Calculated properties

crystal  symmetry  method  remark  result
Cu3NiCo3  I4mm  r2SCAN  -  unit-cell volume (14 atoms) 155.0 Å³; volume per atom 11.07 Å³
BaPtAs2  P2/m  HISS+SOC  -  volume of the conventional unit cell (4 atoms) 101.1 Å³
MoPt2  Immm  EAM (force field)  -  cell volume 92.40 Å³; number of atoms in the cell 6
InLu2S  R-3m  PET-OMat-S (machine-learned potential)  -  unit-cell volume (hexagonal axes, Z = 3) 280.0 Å³
PtNi3Rh4Ge4  P-43m  PET-OMAD-S (machine-learned potential)  -  unit-cell volume 174.2 Å³; number of atoms in the cell 12
ordered BiSbSe0.5Te2.5  Pm  PBE+D3(BJ)  -  volume of the conventional unit cell 317.6 Å³; number of atoms in the cell 10
ZnAu2SiSe4  I-4  PBEsol  -  cell volume V (Z = 2) 372.6 Å³
Ga3SbAs2  I222  r2SCAN+rVV10  -  cell volume 1169 Å³; number of formula units Z 8
Ruddlesden-Popper ZrBa2O4  I4/mmm  r2SCAN  -  cell volume V (Z = 2) 237.2 Å³
ZrHf3BN3  Pm-3m  r2SCAN  -  unit cell volume (Z = 1) 97.84 Å³
In2SrBa2Se6  C2/m  r2SCAN+rVV10  -  volume of the unit cell (Z = 2) 708.2 Å³
TiAg3NaS4  P-43m  PBEsol  doubtful: two programs disagree under PBEsol  unit cell volume (Z = 1) 208.9 Å³; volume per atom 23.21 Å³
Ga8N2As3PSb2  C2  r2SCAN  -  unit-cell volume 644.7 Å³; number of atoms in the cell 32; volume per atom 20.15 Å³
cubic SnRb2I6  -  PBEsol  -  cell volume V 1506 Å³; number of atoms in the cell 36
Nb2PbBaO6  P4/mmm  MACE-MPA-0 (machine-learned potential)  -  cell volume V 141.6 Å³; number of formula units Z 1
Pt2SnSi  Pmc21  PET-MAD-S 1.6 (machine-learned potential)  -  unit cell volume 142.5 Å³; number of formula units Z 2
La5C  R-3m  PET-OMAD-S (machine-learned potential)  -  unit cell volume (hexagonal axes, Z = 3) 549.2 Å³
α-La2S3  -  revPBE  -  cell volume V 515.4 Å³; number of formula units Z 4; volume per atom 25.77 Å³
Au4Pd5Sm  P4/m  r2SCAN  -  cell volume V 171.0 Å³; number of formula units Z 1
Th3ScN5  P3m1  HSEsol  -  unit cell volume 146.4 Å³; number of formula units Z 1; volume per atom 16.27 Å³
ScSbTe3  Pnma  PBEsol  -  cell volume V 621.6 Å³; number of formula units Z 4; volume per atom 31.08 Å³
Ta2O5  Pmmn  r2SCAN+rVV10  -  conventional cell volume (Z = 2) 192.3 Å³
SnHf4PN2  P-6m2  HSE06  -  unit cell volume 125.0 Å³; number of atoms in the cell 8
TaInF6  Fm-3m  SevenNet-l3i5 (machine-learned potential)  -  cell volume (32 atoms) 798.2 Å³; volume per atom 24.94 Å³
La2Ge5  Cmmm  r2SCAN+rVV10  -  unit-cell volume (Z = 4) 654.1 Å³; volume per atom 23.36 Å³
TiNb2Co4Ag  C2/m  r2SCAN  doubtful  unit-cell volume 220.9 Å³; number of formula units Z 2
HfY2N3  P-3m1  r2SCAN  -  cell volume (Z = 1) 80.51 Å³
PNH3I3  Cm  optB86b-vdW  -  volume of the unit cell (Z = 2) 356.6 Å³
Al3Rh2Mn  P4/mmm  SevenNet-0 (machine-learned potential)  -  unit cell volume 80.90 Å³; number of atoms in the cell 6
GaY3Sc2N6  P4mm  SevenNet-0 (machine-learned potential)  -  unit-cell volume (12 atoms) 156.6 Å³
NpTlNaCl6  P-31c  r2SCAN+rVV10  -  unit cell volume (18 atoms) 560.5 Å³; volume per atom 31.14 Å³
Sn2Cd2PSb3  C2  MACE-MPA-0+D3(BJ) (machine-learned potential)  -  unit-cell volume 507.7 Å³; number of formula units Z 2